Within DFT-PBE, Mn2IrPd (P4/mmm) is found to have a net moment of 0.00 μB/formula unit. Within DFT-PBEsol, ZrCrGe (P-62m) is found to have a total magnetic moment of 1.61 μB per formula unit. CrNpOS2 (C2/m) was studied in DFT-r2SCAN, where its net magnetic moment per f.u. equals 4.0 μB. PdPtSe2 (Pmmm) was studied in DFT-r2SCAN, where its net magnetic moment equals 0.00 μB per formula unit. CsGe (P-43n) was studied in DFT-r2SCAN, where its net moment equals 0.00 μB/formula unit. Within DFT-r2SCAN, Ti4Fe2CN (P-3m1) (remark: another spin order may be lower) is found to have a net moment of 2.10 μB/formula unit. BaY3Si4 (Pmmn) was studied in DFT-r2SCAN, where its net magnetic moment equals 0.00 μB per formula unit. Within r2SCAN+rVV10, Mn2ZrSn (Fm-3m) is found to have a net magnetic moment of 6.03 μB per formula unit.